First-principles data

LiIn5Se8 [R-3m]
functional: G0W0 with spin-orbit coupling
calculated band gap Eg: 0.81 eV